First-principles data

DFT (r2SCAN) run on URu2Si2 (I4/mmm), no spin finished: ρ = 10.22 g/cm³, cohesive energy of the solid = 6.18 eV atom⁻¹, density of states at the Fermi level = 0.757 per eV per atom [measured: URu2Si2 (body-centred tetragonal, I4/mmm): density = 10.1 g/cm³]
DFT (r2SCAN) run on AcPt2Ge2 (actinium platinum germanide) (I4/mmm, no. 139) finished: ρ = 12.23 g/cm³, decomposition energy ΔE_d (compound minus competing phases) = 51 meV per atom, cohesive energy of the solid = 5.48 eV atom⁻¹, density of states at the Fermi level = 0.37 per eV per atom
WC run on zinc-blende SiC, +0.8% uniaxial strain along [110] (remark: doubtful: differences from other cells or methods may come from unequal k-meshes, smearings or other settings) finished: electron effective mass m* = 0.30 m0 [measured: unstrained SiC (zincblende, F-43m): electron mass = 0.31 m_e]
hybrid DFT (HSE06) run on Cu2CdGa2Te5 (copper cadmium gallium telluride) (C2, no. 5) finished: calculated E_g^dir = 1.21 eV
RPBE run on Ba2Pd2In (C2/c), (100) surface finished: RPBE adsorption energy of H = -0.49 eV, RPBE adsorption energy of N = 0.48 eV, DFT-RPBE ΔΔE_ads(H − N) = -0.96 eV
DFT (r2SCAN) run on intermetallic SrLa3Cd2 (P4/mmm, no. 123) finished: ρ = 6.03 g/cm³, cohesive energy of the solid = 2.86 eV atom⁻¹, density of states at the Fermi level = 0.988 per eV per atom
hybrid DFT (HSE06) run on Na2Zn2AsP (P-6m2, no. 187) finished: calculated E_g^dir = 1.40 eV, ρ = 3.69 g/cm³
r2SCAN+rVV10 run on Ca4CdO5 (calcium cadmium oxide) (I4/m, no. 87) finished: ρ = 4.35 g/cm³, cohesive energy of the solid = 5.34 eV atom⁻¹
DFT-PBEsol run on tetragonal ZrH2, at 16 GPa finished: electronic density of states near the Fermi level (within about 0.2 eV) = 0.151 states/eV per atom, ⟨v_F⟩ = 5.377 10⁵ m/s, ħω_p (directional average) = 4.131 eV, ab-plane unscreened plasma frequency = 4.052 eV, free-carrier plasma energy in the c direction = 4.287 eV, direction-averaged resistivity scaling figure of merit (ρ_0λ) = 18.49 10⁻¹⁶ Ω m²
the learned potential PET-OMATPES, at its own relaxed structure and not DFT's run on intermetallic U2Re24Be3 (R3m, no. 160) finished: V_0 (MLIP-relaxed structure) = 14.93 Å³ per atom, MLFF-predicted E_form after MLFF relaxation = 0.018 eV atom⁻¹, energy relative to competing phases from a machine-learning potential at its own optimized geometries = 127 meV per atom
hybrid DFT (HSE06) run on La2NiFeO6 (lanthanum nickel iron oxide) (C2/m, no. 12) finished: calculated E_g^dir = 1.34 eV
G0W0@r2SCAN run on BaAl2Se4 (barium aluminum selenide) (Cccm, no. 66), gap: G0W0, wavelength: 230, thickness: 500 finished: one-shot GW gap E_g to which the spectrum is adjusted = 4.81 eV, bandgap calculated with G0W0 = 4.81 eV